## YFeAl2 (No. 63)
DFT-r2SCAN results
E_hull: 105 meV per atom
cohesive energy per atom: 4.32 eV per atom
D(E_F): 0.55 per eV per atom
band value of the electronic specific heat coefficient: 5.20 mJ/(mol K²)
volumetric mass density: 4.47 g/cc